Simulation summary

When Sr4CdPbP2As2 (Pm) is calculated with optB88-vdW, the directionally averaged hole effective mass (harmonic mean) is 0.274 m_0.
When PdNa2P2O7 (C2/c, No. 15) is calculated with r2SCAN meta-GGA, the average Bader charge of Na is 0.90 e, the average Bader charge of Pd is 0.99 e, the average Bader charge of P is 3.86 e and the average Bader charge of O is -1.50 e.
When the Ti-Co-Cu-Rh compound Ti2Co4CuRh (P4/mmm, No. 123) (2 + 2 superlattice) is calculated with DFT-LDA, the net magnetic moment μ is 0.07 μB/atom.
When K2Sm2USe6 (C2/m) is calculated with r²SCAN+rVV10, the 4p orbital population per Se atom (occupied states) is 4.7 and the band center ε_4p − E_VBM of occupied Se states is -2.21 eV.
We ran DFT (PBEsol) on the (11-20) surface of NiSiP2 (P3m1) (3.4 Å film) and found that its work function is 5.13 eV.
We ran r²SCAN+rVV10 on Cu2TlAsBr6 (R-3, No. 148) and found that its energy above the convex hull is 86 meV per atom, its cohesive energy E_c is 2.70 eV/atom, its volumetric mass density is 4.93 g/cm³ and its formation energy E_f calculated with spin–orbit coupling (SOC) is -0.427 eV/atom.
We ran r2SCAN meta-GGA on Nb2VGe2 (P4/mbm) and found that its net magnetic moment μ is 0.18 μB/atom.
We ran HSE06+SOC on conduction electrons in calcium hydroxide (C2/c, No. 15) and found that its (S²σ/τ)_max at T = 300 K is 2.9 ×10¹⁰ W/(m K² s), its (S²σ/τ)_max at T = 600 K is 8.0 ×10¹⁰ W/(m K² s) and its (S²σ/τ)_max at T = 900 K is 14 ×10¹⁰ W/(m K² s).